Computed values

Ge(TeO3)2 (space group P21/c), (010) surface, ending in O over O, TeO and Ge by r2SCAN => calculated energy gap at the surface 3.97 eV
FeAs2 (space group Pnnm), (110) surface, ending in As over As and 2 Fe by r2SCAN => calculated energy gap at the surface 0.00 eV